We ran DFT (r2SCAN) on A-site-ordered perovskite SrCu₃Sn₄O₁₂ and found that its total magnetic moment per formula unit is 3.0 μB.
When WHfTi₂O₈ (space group P2, monoclinic) is calculated with DFT (PBEsol) (remark: another spin order may be lower), the net magnetic moment is 1.48 μB/formula unit.
We ran DFT (r2SCAN) on RbFeF₃ (space group I4/mcm, tetragonal) and found that its total spin moment per formula unit is 0.00 μB.
We ran DFT (r2SCAN) on magnesium aluminate (space group R3̄, rhombohedral) and found that its magnetic moment per formula unit is 0.00 μB.